Computed values

Compound; Space group; Theory; Result; measured
AcTc2O8I; P-3m1; r2SCAN shifted to the HSE06 gap+SOC; "index of refraction at 589 nm for light polarized perpendicular to the c-axis 2.34; refractive index for 589 nm light polarised parallel to the c-axis 2.30"; -
monoclinic SnCaSiS4; P21/m; r2SCAN+rVV10 shifted to the HSE06 gap; "refractive index at 589 nm in a direction 18° from the a axis 2.60; refractive index along the b axis at 589 nm 2.76; refractive index at 589 nm at 36° to the c axis 2.82"; -
triclinic C32H32CuN2O10; P-1; r2SCAN+rVV10 shifted to the HSE06 gap; "589 nm index of refraction with vibration direction nearly normal to (001) 1.62; refractive index at 589 nm in a direction 38° from the a axis 1.74; refractive index at 589 nm for light polarized at 27° to b 2.00"; -
red bronze KMo3O9; C2/m; r2SCAN+U shifted to the HSE06 gap; "refractive index along the b axis at 589 nm 1.35; refractive index at 589 nm in a direction 23° from the a axis 2.32; refractive index at 589 nm at 25° to the c axis 3.15"; -
trigonal NaKFrSb; P-3m1; r2SCAN+rVV10 shifted to the HSE06 gap; "index of refraction at 589 nm for light polarized perpendicular to the c-axis 2.89; refractive index for 589 nm light polarised parallel to the c-axis 3.02"; -
HgICl2; P-1; r2SCAN+rVV10 shifted to the HSE06 gap; "index of refraction for a-polarized light (589 nm) 0.08; refractive index at 589 nm for light polarized at 47° to b 1.75; refractive index at 589 nm at 31° to the c axis 2.14"; -
monoclinic HfCu2Sr2Se5; C2/m; r2SCAN shifted to the HSE06 gap; "refractive index at 589 nm in a direction 14° from the a axis 2.82; refractive index along the b axis at 589 nm 3.06; refractive index at 589 nm at 12° to the c axis 3.35"; -
BiF3; Cmcm; r2SCAN shifted to the HSE06 gap+SOC; "index of refraction for a-polarized light (589 nm) 1.94; refractive index along the b axis at 589 nm 1.89; refractive index for 589 nm light polarised parallel to the c-axis 1.91"; BiF3 (phase not stated): refractive index 1.74 (at 589 nm)
triclinic BaAs2Te2Se6; P-1; r2SCAN+rVV10 shifted to the HSE06 gap; "refractive index at 589 nm in a direction 42° from the a axis 3.20; refractive index at 589 nm at 32° to the c axis 3.73; refractive index at 589 nm for light polarized at 45° to b 5.06"; -
triclinic C14H19N; P-1; r2SCAN+rVV10 shifted to the HSE06 gap; "refractive index at 589 nm for light polarized at 41° to b 1.62; refractive index at 589 nm in a direction 39° from the a axis 1.78; refractive index at 589 nm at 31° to the c axis 1.81"; -
orthorhombic C5H7N3; P212121; r2SCAN+rVV10 shifted to the HSE06 gap; "index of refraction for a-polarized light (589 nm) 1.89; refractive index along the b axis at 589 nm 1.67; refractive index for 589 nm light polarised parallel to the c-axis 2.14"; -
AgIn2Te3At; Cm; r2SCAN shifted to the HSE06 gap+SOC; "refractive index along the b axis at 589 nm 3.16; refractive index at 589 nm at 41° to the c axis 3.41; refractive index at 589 nm in a direction 31° from the a axis 3.60"; -
monoclinic Co2VTaGe2; Pm; r2SCAN shifted to the HSE06 gap; "589 nm index of refraction with vibration direction nearly normal to (001) 5.75; refractive index at 589 nm in a direction 7° from the a axis 5.92; refractive index along the b axis at 589 nm 5.97"; -
trigonal OsNiRb2O6; P-3m1; r2SCAN+U shifted to the HSE06 gap; "index of refraction at 589 nm for light polarized perpendicular to the c-axis 2.43; refractive index for 589 nm light polarised parallel to the c-axis 3.57"; -
triclinic C18H20O; P-1; r2SCAN+rVV10 shifted to the HSE06 gap; "refractive index at 589 nm in a direction 21° from the a axis 1.73; refractive index at 589 nm at 33° to the c axis 1.85; refractive index at 589 nm for light polarized at 27° to b 1.89"; -
rhombohedral RhErSr3O6; R-3c; r2SCAN shifted to the HSE06 gap; "index of refraction at 589 nm for light polarized perpendicular to the c-axis 2.03; refractive index for 589 nm light polarised parallel to the c-axis 2.16"; -
trigonal MoFe2Ba3O9; P-3m1; r2SCAN+U shifted to the HSE06 gap; "index of refraction at 589 nm for light polarized perpendicular to the c-axis 2.42; refractive index for 589 nm light polarised parallel to the c-axis 2.39"; -
rhombohedral VNa3K3Cl8; R-3m; r2SCAN+U+rVV10 shifted to the HSE06 gap; "index of refraction at 589 nm for light polarized perpendicular to the c-axis 1.60; refractive index for 589 nm light polarised parallel to the c-axis 1.61"; -
LiCuI2; I-42d; r2SCAN+rVV10 shifted to the HSE06 gap; "index of refraction at 589 nm for light polarized perpendicular to the c-axis 2.08; refractive index for 589 nm light polarised parallel to the c-axis 2.09"; -
monoclinic C10H16CdN6NiO2; C2/c; r2SCAN+rVV10 shifted to the HSE06 gap; "refractive index at 589 nm in a direction 34° from the a axis 1.60; refractive index along the b axis at 589 nm 1.63; refractive index at 589 nm at 15° to the c axis 1.69"; -
monoclinic PuMgK2Se4; P2/m; r2SCAN+rVV10 shifted to the HSE06 gap; "refractive index at 589 nm at 41° to the c axis 2.37; refractive index along the b axis at 589 nm 2.65; refractive index at 589 nm in a direction 23° from the a axis 2.96"; -
CsKPtBi2; Pmma; r2SCAN+rVV10 shifted to the HSE06 gap; "index of refraction for a-polarized light (589 nm) 3.19; refractive index along the b axis at 589 nm 2.48; refractive index for 589 nm light polarised parallel to the c-axis 2.55"; -
monoclinic CaB2F8; C2/m; r2SCAN+rVV10 shifted to the HSE06 gap; "refractive index along the b axis at 589 nm 1.39; refractive index at 589 nm in a direction 37° from the a axis 1.40; refractive index at 589 nm at 16° to the c axis 1.41"; CaB2F8 (Pbca): refractive index 1.36 (single crystal, at 589 nm, middle principal value)
orthorhombic TaBi2YO7; Imma; r2SCAN shifted to the HSE06 gap; "index of refraction for a-polarized light (589 nm) 2.45; refractive index along the b axis at 589 nm 2.47; refractive index for 589 nm light polarised parallel to the c-axis 2.39"; -